DFT results

1. tetragonal AlInN<sub>2</sub> (space group P4/mmm): PBE volume of the conventional unit cell 44.11 Å³, number of formula units Z 1